Simulation summary

We ran r2SCAN, harmonic on Hf1 Sb1 Tc1 in Pnma, orthorhombic (element: Sb) and found that its r2SCAN ratio of the top to the bottom of the first phonon gap (1 if gapless) is 1, its r2SCAN ZPE is 28.3 meV atom⁻¹, its entropy of lattice vibrations at 298 K at the r2SCAN level is 108.6 J/(mol K), its antimony phonon band centre ωav (r2SCAN) is 167 cm^-1, its antimony mean force constant ⟨F⟩ calculated with r2SCAN is 230 N/m and its RMS displacement of Sb along one axis at 0 K (r2SCAN) is 0.0326 Å.

When Pb1 Se2 Sn1 in R-3m, rhombohedral is calculated with PBEsol, the lowest optical phonon frequency at Γ (imaginary shown as negative) is 44.07 cm^-1, the mean coefficient of linear thermal expansion at T = 300 K is 19.11 10⁻⁶/K, the Grüneisen parameter at 300 K is 2.111, the CP(T = 300 K) is 101.68 J/(mol K) and the 298.15 K entropy is 194.48 J/(mol K).

We ran PBEsol on wurtzite ZnTe in P63mc and found that its lowest optical phonon frequency at Γ (imaginary shown as negative) is 44.19 cm^-1, its mean coefficient of linear thermal expansion at T = 300 K is 7.962 10⁻⁶/K, its CTE perpendicular to c at 300 K is 7.882 10⁻⁶/K, its c-axis coefficient of thermal expansion (CTE) at 300 K is 8.122 10⁻⁶/K, its Grüneisen parameter at 300 K is 0.839 and its CP(T = 300 K) is 48.36 J/(mol K). In the lab, ZnTe (F-43m) shows a linear thermal expansion coefficient of 8.2 10⁻⁶/K (300 K), a linear thermal expansion coefficient of 8.3 10⁻⁶/K and a heat capacity of 11.9 cal/(mol K). In the lab, ZnTe (zincblende, F-43m) shows a Grüneisen parameter of 0.07 (low-temperature limit, from thermal expansion).

We ran PET-OMAD-S (machine-learned potential) on cooperite (platinum(II) sulfide) (PtS) and found that its lowest optical phonon frequency at Γ (imaginary shown as negative) is 105.4 cm^-1, its mean coefficient of linear thermal expansion at T = 300 K is 7.178 10⁻⁶/K, its CTE perpendicular to c at 300 K is 6.159 10⁻⁶/K, its c-axis coefficient of thermal expansion (CTE) at 300 K is 9.216 10⁻⁶/K, its Grüneisen parameter at 300 K is 1.335 and its CP(T = 300 K) is 44.02 J/(mol K). When it is measured, the heat capacity is 43.4 J/(mol K) (cooperite (B17), 298 K).

We ran a learned potential, harmonic, on a structure that the potential relaxed and DFT didn't on In2 Li1 Tc1 Zr2 in P4/mmm, tetragonal and found that its upper edge divided by lower edge of the lowest-frequency gap in the phonon spectrum computed with a machine-learning force field (1 without a gap) is 1.4, its MLIP zero-point energy E_ZPE is 30.6 meV atom⁻¹ and its MLIP vibrational entropy S_vib at 298 K is 211.2 J/(mol K).

When N1 Ta1 W3 in P4/nmm, tetragonal is calculated with PBEsol, quasi-harmonic to first order, at constant pressure, with the electrons' part, if any, the Cp at 300 K (PBEsol) is 111.5 J/(mol K).

We ran a learned potential, harmonic, at constant volume, on a structure that the potential relaxed and DFT didn't on B3 K1 Na2 O6 in P-1, triclinic (element: Na) and found that its harmonic vibrational heat capacity at T = 298 K using a machine-learning force field (MLFF) is 192 J/(mol K).

We ran PET-MAD, harmonic (on a structure that the potential relaxed and DFT didn't) on Ba1 Hg4 Se5 in P-4m2, tetragonal (element: Ba) and found that its upper edge divided by lower edge of the lowest-frequency gap in the phonon spectrum computed with a machine-learning force field (1 without a gap) is 1, its MLIP zero-point energy E_ZPE is 17.6 meV atom⁻¹, its MLIP vibrational entropy S_vib at 298 K is 506 J/(mol K), its harmonic vibrational heat capacity at T = 298 K using a machine-learning force field (MLFF) is 244 J/(mol K) and its Ba-projected average phonon frequency ⟨ω⟩ (ML potential) is 66 cm^-1.

We ran r2SCAN, harmonic, at constant volume on H2 Li1 Pt1 in R-3m, rhombohedral and found that its harmonic heat capacity CV at 298 K (r2SCAN) is 52.4 J/(mol K).

When Al1 Ga1 N2 in R3m, rhombohedral is calculated with PBEsol, the lowest optical phonon frequency at Γ (imaginary shown as negative) is 175.4 cm^-1, the mean coefficient of linear thermal expansion at T = 300 K is 3.542 10⁻⁶/K, the CTE perpendicular to c at 300 K is 3.531 10⁻⁶/K, the c-axis coefficient of thermal expansion (CTE) at 300 K is 3.565 10⁻⁶/K, the Grüneisen parameter at 300 K is 0.827 and the CP(T = 300 K) is 66.20 J/(mol K).

We ran r2SCAN, harmonic on potassium copper fluoride (KCuF3) in P4/mbm, tetragonal and found that its entropy of lattice vibrations at 298 K at the r2SCAN level is 144.5 J/(mol K), its min. cell-doubling phonon freq. (r2SCAN, imaginary as negative) is 56 cm^-1, its ω_max(Γ) (r2SCAN, no LO-TO splitting) is 493 cm^-1, its average phonon frequency (r2SCAN) is 221 cm^-1, its r2SCAN ZPE is 41.0 meV atom⁻¹ and its frequency of the most unstable phonon mode from r2SCAN (negative, or 0 if all modes are stable) is 0 cm^-1.

We ran PET-OMAD-S (machine-learned potential) on hcp Mg in P63/mmc (at 2 GPa) and found that its lowest optical phonon frequency at Γ (imaginary shown as negative) is 135.2 cm^-1, its mean coefficient of linear thermal expansion at T = 300 K is 17.19 10⁻⁶/K, its CTE perpendicular to c at 300 K is 20.32 10⁻⁶/K, its c-axis coefficient of thermal expansion (CTE) at 300 K is 10.93 10⁻⁶/K, its Grüneisen parameter at 300 K is 1.237 and its CP(T = 300 K) is 23.70 J/(mol K). Experiment gives Mg (P63/mmc) at ambient pressure a Grüneisen parameter of 1.51 (298 K, from measured expansion, compressibility, heat capacity) and a heat capacity of 24.89 J/(mol K) (near room temperature). Experiment gives Mg (hcp, P63/mmc) at ambient pressure a linear thermal expansion coefficient of 27.1 10⁻⁶/K (293 to 473 K) and a linear thermal expansion coefficient of 25.6 10⁻⁶/K (single crystal, in the basal plane, 293 to 373 K). Experiment gives Mg (hexagonal, P63/mmc) at ambient pressure a linear thermal expansion coefficient of 27.1 10⁻⁶/K (along c, 298 K).